Computed values

Crystal & Symmetry & Theory & Result \\
\hline
Li$_{2}$IBr & I$\bar{4}$2d & DFT (r2SCAN) & volume of the unit cell 460.4 Å³; number of formula units Z 4; volume per atom 28.78 Å³ \\
Li$_{3}$AgCl$_{4}$ & Pm$\bar{3}$m & DFT (PBEsol) & unit-cell volume 144.1 Å³; number of atoms in the cell 8 \\
magnesium zirconate & R3c & PET-OMAD-S (machine-learned potential) & volume of the unit cell (hexagonal axes, 30 atoms) 342.4 Å³ \\
SrPd$_{5}$As$_{3}$ & Cmcm & DFT (r2SCAN) & unit cell volume (Z = 4) 666.7 Å³; volume per atom 18.52 Å³ \\
KInF$_{2}$Cl$_{2}$ & P4/mmm & hybrid DFT (HSE06) & unit cell volume 144.0 Å³; number of atoms in the cell 6 \\
Zr$_{5}$RuSb$_{2}$ & I4/mcm & DFT (PBEsol) & cell volume V 669.8 Å³; number of formula units Z 4 \\
BaSn2 & P63/mmc & DFT (r2SCAN) & cell volume V (Z = 2) 216.9 Å³ \\
AlGa & P4/mmm & DFT (PBEsol) & cell volume V 33.56 Å³; number of formula units Z 1; volume per atom 16.78 Å³ \\
calcite-type indium borate & - & hybrid DFT (HSE06) & unit cell volume (hexagonal axes) 314.4 Å³; number of formula units Z 6; volume per atom 10.48 Å³ \\
YScFe$_{2}$CGe$_{2}$ & Cm & DFT (r2SCAN) & unit cell volume 211.9 Å³; number of formula units Z 2; volume per atom 15.13 Å³ \\
BiSbSe$_{2}$Br$_{2}$ & P2$_{1}$/m & PBE+D3(BJ) & unit-cell volume (12 atoms) 345.0 Å³ \\
Ba$_{3}$LaHf$_{2}$O$_{9}$ & P$\bar{3}$m1 & DFT (r2SCAN) & volume of the unit cell (Z = 1) 243.8 Å³ \\
Ti$_{2}$TaMo$_{6}$ & C2/m & EAM (force field) & unit cell volume (18 atoms) 291.8 Å³ \\
Rb5AgO2(CO3) & Pmm2 & DFT (r2SCAN) & cell volume V (Z = 1) 294.4 Å³ \\
Ca$_{2}$Pt$_{4}$Ga$_{3}$Bi & P$\bar{4}$m2 & DFT (r2SCAN) & unit-cell volume (10 atoms) 199.3 Å³ \\
SrPtAl$_{2}$ & P2$_{1}$/m & DFT (PBEsol) & volume of the unit cell 173.4 Å³; number of atoms in the cell 8; volume per atom 21.68 Å³ \\
RbTlIn$_{2}$I$_{4}$ & P2/m & DFT (r2SCAN) & unit cell volume 359.9 Å³; number of formula units Z 1 \\
AlBN$_{2}$ & P$\bar{4}$m2 & MACE-MPA-0 (machine-learned potential) & unit-cell volume 32.59 Å³; number of atoms in the cell 4 \\
TiAl4 & I4/m & r²SCAN+SOC & conventional cell volume 158.7 Å³; number of atoms in the cell 10; volume per atom 15.87 Å³ \\
VCr2Ge & P42/mmc & DFT (r2SCAN) & unit cell volume 101.8 Å³; number of formula units Z 2 \\
CrCl3 & C2/m & r²SCAN+rVV10 & unit cell volume 354.9 Å³; number of atoms in the cell 16 \\
Nb$_{2}$TaRh & P4/mmm & rev-vdW-DF2 & cell volume V 67.48 Å³; number of formula units Z 1 \\
gold & Fm$\bar{3}$m & revPBE & volume of the unit cell (4 atoms) 74.24 Å³ \\
PtTeO$_{4}$ & I$\bar{4}$ & DFT (PBEsol) & cell volume V 180.6 Å³; number of atoms in the cell 12; volume per atom 15.05 Å³ \\